DFT results

Calculations on triclinic Mg$_{4}$N$_{4}$Zr (P$\bar{1}$, #2) with DFT (r2SCAN) yield an RMS atomic displacement (N, a axis, 298 K) of 0.083 Å, an RMS atomic displacement (N, b axis, 298 K) of 0.082 Å and a 298 K rms displacement ⟨u_c²⟩^(1/2) of nitrogen atoms of 0.074 Å.

Calculations on tetragonal HfPtRhSi (I$\bar{4}$m2, #119) with LDA (VWN) yield a mean density of states in a window of roughly ±0.2 eV centred on E$_{F}$ of 0.602 states/eV per atom and a mean Fermi speed of 3.585 10⁵ m/s.

With DFT (r2SCAN), we obtain for tetragonal AuLi$_{3}$O$_{3}$ (P4$_{2}$/mnm, #136) a calculated min. direct gap of 2.57 eV and a calculated band gap with SOC of 2.35 eV.

Calculations on YCrOTe2 (#12) with DFT (r2SCAN) yield a shear modulus of 32.6 GPa, an elastic modulus (E) of 84.0 GPa, a Poisson coefficient of 0.29, a mass per unit volume of 6.33 g cm⁻³, a bulk modulus of 62.9 GPa and a universal elastic anisotropy index of 0.50.

With DFT (r2SCAN), we obtain for the neutral V$_{Zr}$ defect in hexagonal PSn$_{3}$Zr$_{5}$ (P6$_{3}$/mcm, #193) (under Zr-rich growth conditions, lattice site 4d (1/3, 2/3, 0)) a formation energy without structural relaxation of 2.84 eV and a change in net magnetisation of 0.0 μB.

With DFT (r2SCAN), we obtain for orthorhombic Cr$_{2}$FeMn (Pmmm, #47) a mean Cr Bader volume of 11.9 Å^3, a mean Mn Bader volume of 12.1 Å^3 and a mean Fe Bader volume of 13.5 Å^3.

With r2SCAN+U, we obtain for monoclinic Hg$_{2}$Mn$_{3}$O$_{8}$ (C2/m, #12) (300 K) a grain-interior phonon thermal conductivity parallel to a at 100 nm grain size of 2.8 W/mK, a κ$_{L}$ along b in a single 100 nm grain of 3.8 W/mK and a single-grain lattice thermal conductivity κ$_{l}$ (c axis, 100 nm grain) of 5.3 W/mK.

With r2SCAN+rVV10, we obtain for monoclinic AuBa$_{6}$Pd$_{2}$ (C2/m, #12) an incompressibility of 13 GPa.